DFT results

Compound	Symmetry	Functional	Result
Cu2HgSnS4	I-42m	PBEsol	volume of the unit cell 333.2 Å³; number of formula units Z 2
AlSc2N3	I4/mmm	r2SCAN	volume of the unit cell (12 atoms) 126.6 Å³
Ba3Tb2P4S16	Pbcn	vdW-DF-cx	volume of the unit cell 2421 Å³; number of atoms in the cell 100; volume per atom 24.21 Å³
TlLuTe2	R-3m	r2SCAN+rVV10	volume of the unit cell (hexagonal axes, 12 atoms) 457.0 Å³
D1a WNi4	-	r2SCAN	volume of the unit cell 113.4 Å³; number of atoms in the cell 10
tetragonal BaPtSn3 intermetallic	I4mm, no. 107	r2SCAN	volume of the unit cell (10 atoms) 271.5 Å³; volume per atom 27.15 Å³
rhombohedral vanadium sesquisulfide	R-3c, no. 167	r2SCAN	volume of the unit cell (hexagonal axes, 30 atoms) 466.6 Å³
rhombohedral TaGe2Sb	R3m, no. 160	revTPSS	volume of the unit cell (hexagonal axes) 241.9 Å³; number of atoms in the cell 12
tetragonal copper zinc aluminum sulfide (CuZn2AlS4)	I-4, no. 82	r2SCAN	volume of the unit cell 303.2 Å³; number of atoms in the cell 16
orthorhombic rhenium aluminum silicide (ReAlSi)	Ibam, no. 72	r2SCAN+rVV10	volume of the unit cell (Z = 8) 321.4 Å³
cubic zirconium iridium germanide (Zr4Ir6Ge7)	Im-3m, no. 229	PBE	volume of the unit cell 584.1 Å³; number of formula units Z 2; volume per atom 17.18 Å³
Tl3ScSb2S6	C2/m	r2SCAN+rVV10	volume of the unit cell (24 atoms) 590.9 Å³
hexagonal titanium gallium aluminum nitride (Ti4GaAlN2)	P-6m2, no. 187	PBEsol	volume of the unit cell 102.1 Å³; number of formula units Z 1
cristobalite-like GeSe2	I-42d	r2SCAN+rVV10	volume of the unit cell 325.2 Å³; number of atoms in the cell 12; volume per atom 27.10 Å³
orthorhombic cesium gold selenide (CsAuSe)	Cmcm, no. 63	r2SCAN	volume of the unit cell 442.9 Å³; number of formula units Z 4; volume per atom 36.91 Å³
tetragonal Cs2PtClF5	I4mm, no. 107	PET-MAD-S 1.6 (machine-learned potential)	volume of the unit cell 395.2 Å³; number of atoms in the cell 18
orthorhombic barium platinum rhodium nitride (Ba2PtRhN2)	Pmmm, no. 47	r2SCAN	volume of the unit cell 124.7 Å³; number of atoms in the cell 6
monoclinic CuSbTe	C2/m, no. 12	vdW-DF3-opt2	volume of the unit cell (Z = 4) 331.3 Å³
Ta2Nb4Mo3W3	I4/mmm	AM05	volume of the unit cell (Z = 2) 392.5 Å³; volume per atom 16.35 Å³
tetragonal FeCuAl intermetallic	P4/nmm, no. 129	HSE06	volume of the unit cell 77.17 Å³; number of atoms in the cell 6; volume per atom 12.86 Å³
monoclinic Ge2Sn2S3Se	Pm, no. 6	optB88-vdW	volume of the unit cell (8 atoms) 206.0 Å³
tetragonal yttrium osmium aluminum boride (YOs2Al2B)	P4/mmm, no. 123	TM	volume of the unit cell 94.48 Å³; number of atoms in the cell 6
tetragonal platinum gallium germanide (Pt7GaGe2)	I4/mmm, no. 139	r2SCAN	volume of the unit cell (20 atoms) 318.4 Å³
orthorhombic tungsten molybdenum oxide (W3MoO12)	Pmmm, no. 47	CHGNet 0.3.0 (machine-learned potential)	volume of the unit cell (16 atoms) 230.1 Å³
trigonal radium zinc fluoride (Ra2ZnF6)	P-3m1, no. 164	HSE06	volume of the unit cell 141.6 Å³; number of formula units Z 1; volume per atom 15.73 Å³
hexagonal K4Na12Ba intermetallic	P-6m2, no. 187	r2SCAN	volume of the unit cell 831.0 Å³; number of formula units Z 1
orthorhombic rubidium potassium aluminum hydride (RbKAl2H8)	Cmmm, no. 65	PBEsol	volume of the unit cell 284.1 Å³; number of formula units Z 2; volume per atom 11.84 Å³
rhombohedral gallium(III) antimonide	R-3m, no. 166	PBE	volume of the unit cell (hexagonal axes) 370.3 Å³; number of atoms in the cell 12
tetragonal zinc indium selenide (Zn5In2Se8)	I-4m2, no. 119	HSE06	volume of the unit cell (Z = 2) 755.9 Å³; volume per atom 25.20 Å³
tetragonal Sc6IrRh3Sn2 intermetallic	I4mm, no. 107	r2SCAN	volume of the unit cell 450.6 Å³; number of formula units Z 2; volume per atom 18.78 Å³
monoclinic Mg2Cd2Te3Se	Cm, no. 8	r2SCAN+rVV10	volume of the unit cell (16 atoms) 513.6 Å³
tetragonal barium zinc silicide (BaZnSi)	P4/nmm, no. 129	r2SCAN	volume of the unit cell 154.0 Å³; number of atoms in the cell 6; volume per atom 25.67 Å³